{"formula": "Na₂AgAs", "sg": "Cmcm", "xc": "DFT (r2SCAN)", "total spin moment [μB per formula unit]": 0.00}
{"formula": "Cs₂In₂Sb₂O₇", "sg": "P3̄m1", "xc": "r²SCAN+rVV10", "total spin moment [μB per formula unit]": 0.00}
{"formula": "La₁₆AgNi₇O₃₂", "sg": "P1̄", "xc": "r²SCAN+U", "remark": "the magnetic order is undecided", "total spin moment [μB per formula unit]": 1.00}
{"formula": "Sb₂SiS₅", "sg": "C2/c", "xc": "r²SCAN+rVV10", "total spin moment [μB per formula unit]": 0.00}
{"formula": "CaAu₅Si", "sg": "P4/mmm", "xc": "DFT (r2SCAN)", "total spin moment [μB per formula unit]": 0.00}
{"formula": "CsPaSe₃", "sg": "P6₃/mmc", "xc": "r²SCAN+rVV10", "total spin moment [μB per formula unit]": 0.00}
{"formula": "ScIn₂CrO₆", "sg": "R3", "xc": "LDA+U", "remark": "other calculations of this phase find no net moment", "total spin moment [μB per formula unit]": 3.0}
{"formula": "CaRhF₆", "sg": "R3̄", "xc": "hybrid DFT (HSE06)", "remark": "the magnetic order is undecided", "total spin moment [μB per formula unit]": 1.00}
{"formula": "Cu₂HgO₃", "sg": "C2/c", "xc": "DFT (r2SCAN)", "total spin moment [μB per formula unit]": 0.00}
{"formula": "Mn2CoS6", "sg": "C2/m", "xc": "rVV10", "remark": "another spin order may be lower", "total spin moment [μB per formula unit]": 5.35}
{"formula": "Fe₆AlGe", "sg": "Pmmn", "xc": "DFT (r2SCAN)", "total spin moment [μB per formula unit]": 14.86}
{"formula": "K₂Ba₄C₁₂H₇", "sg": "P3̄m1", "xc": "r²SCAN+rVV10", "total spin moment [μB per formula unit]": 0.00}
{"formula": "Ho₅Tl₄", "sg": "P6₃/mcm", "xc": "DFT (r2SCAN)", "remark": "4f moments left out; the magnetic order is undecided", "total spin moment [μB per formula unit]": 0.41}
{"formula": "VCrMoMn₃", "sg": "I4/mmm", "xc": "DFT (r2SCAN)", "remark": "doubtful; another spin order may be lower", "total spin moment [μB per formula unit]": 8.52}
{"formula": "KCu₂NbS₄", "sg": "Ama2", "xc": "r²SCANh", "total spin moment [μB per formula unit]": 0.00}
{"formula": "MnFe₁₄Si", "sg": "Cmmm", "xc": "DFT (r2SCAN)", "total spin moment [μB per formula unit]": 35.82}
{"formula": "RbRuF₆", "sg": "R3̄m", "xc": "DFT (r2SCAN)", "total spin moment [μB per formula unit]": 0.00}
{"formula": "K2AgBS3", "sg": "P-1", "xc": "r²SCAN+rVV10", "total spin moment [μB per formula unit]": 0.00}
{"formula": "Fe3TeO6", "sg": "R3", "xc": "DFT-PBEsol", "remark": "another spin order may be lower", "total spin moment [μB per formula unit]": 4.10}
{"formula": "WCrIr₂", "sg": "Pmm2", "xc": "DFT (r2SCAN)", "total spin moment [μB per formula unit]": 0.00}
{"formula": "Ba₂Cu(PO₄)₂", "sg": "C2/m", "xc": "DFT (r2SCAN)", "total spin moment [μB per formula unit]": 0.00}
{"formula": "olivine-type CaCoSiO₄", "xc": "DFT (r2SCAN)", "remark": "the magnetic order is undecided", "total spin moment [μB per formula unit]": 3.00}
{"formula": "BaCuSn₂", "sg": "Cmcm", "xc": "r²SCAN+rVV10", "total spin moment [μB per formula unit]": 0.00}
{"formula": "Ca₃Cu₄Ge₄", "sg": "Immm", "xc": "DFT (r2SCAN)", "total spin moment [μB per formula unit]": 0.00}
{"formula": "Ca₃S₂F₂", "sg": "R3̄m", "xc": "DFT-PBEsol", "total spin moment [μB per formula unit]": 0.00}
{"formula": "K2SeO3", "sg": "P-3m1", "xc": "DFT-PBE", "total spin moment [μB per formula unit]": 0.00}
{"formula": "Ce₂CoNi₃", "sg": "R3̄m", "xc": "DFT-PBE", "total spin moment [μB per formula unit]": 0.00}
{"formula": "Sc₄V₂₃HgGe₂₄", "sg": "C2", "xc": "DFT (r2SCAN)", "total spin moment [μB per formula unit]": 0.43}
{"formula": "Bi(SO3)F", "sg": "P21/m", "xc": "r²SCAN+rVV10", "total spin moment [μB per formula unit]": 0.00}
{"formula": "GdRhAgIn₃", "sg": "Pmma", "xc": "PBE+U", "remark": "another spin order may be lower", "total spin moment [μB per formula unit]": 7.25}
{"formula": "AgIn3Sb2Te2", "sg": "P-4m2", "xc": "DFT (r2SCAN)", "total spin moment [μB per formula unit]": 0.00}
{"formula": "LiTi2Cl6", "sg": "C2/m", "xc": "r²SCAN+U+rVV10", "total spin moment [μB per formula unit]": 3.00}